First-principles data

Within r²SCAN, ZnGaPS (space group Pmn21) is found to have a net moment of 0.00 μB/atom.
Within r²SCAN, A15 Cr3Si (remark: With all its spins parallel, the crystal lies 8.0 meV per spin above this order in r2SCAN, which is far less than in the model. So its spins don't follow the model, and none of these values can be relied on) is found to have a Curie Weiss temperature of -1380 K.
Within M08-SO, RbK2H2F (space group I4/mmm) is found to have a calculated band gap of 6.68 eV.
LiPdGaF6 (space group P-31c) was studied in r²SCAN, where its bulk modulus equals 86 GPa.
Within PET-OMat-S (machine-learned potential), Ag2CuAl (space group P4/mmm) is found to have a lowest optical phonon at the zone centre (negative if imaginary) of 79.10 cm⁻¹.
Sn substituting for Pt in L12 CrPt3 (space group Pm-3m) (1 in 24) was studied in PBEsol, where its lattice constant a equals 3.879 Å, its mean distance from the doped site to its 12 nearest neighbours equals 2.772 Å and its change in volume per atom equals 1.333 %.
A neutral Mo vacancy in WMo3S8 (space group P-6m2) (site 1b at 0 0 0.5, Mo-rich) was studied in r2SCAN+rVV10, where its unrelaxed formation energy equals 7.54 eV.
Within r2SCAN+SOC, free holes in YCuSnSeS2 (space group Cmcm) (remark: The undoped crystal's own electrons and holes change the coefficient by 10 μV/K or more up to 10¹⁸ per cm³ at 900 K, and the second set's often at heavier doping and lower temperature too. Those values hang on the gap, and on giving electrons and holes the same relaxation time. r2SCAN usually makes a gap too narrow) is found to have a highest power factor over relaxation time (300 K) of 16 ×10¹⁰ W/(m K² s), a highest power factor over relaxation time (600 K) of 28 ×10¹⁰ W/(m K² s) and a highest power factor over relaxation time (900 K) of 38 ×10¹⁰ W/(m K² s).
Within r2SCAN+U, Ba4Mn3O7(BO3) (space group Amm2) is found to have a bulk modulus of 118 GPa.
Mg3Si2 (space group C2/c) was studied in r²SCAN, where its interband ε2 (3 eV) equals 24 and its interband ε2 (5 eV) equals 5.5.
Within HSE06, K on Ba's site in BaAg2O2 (space group I41/amd) is found to have a transition level above valence band (0/-1) of 0.06 eV and a transition level below conduction band (0/-1) of 3.00 eV.
Within r2SCAN+rVV10, NiC8H12S4 (space group P-1) is found to have an elastic constant (C44) of 12.0 GPa, an elastic constant (C55) of 6.0 GPa, an elastic constant (C66) of 7.0 GPa, an elastic constant (C14) of 1.4 GPa, an elastic constant (C15) of 0.5 GPa and an elastic constant (C16) of -0.2 GPa.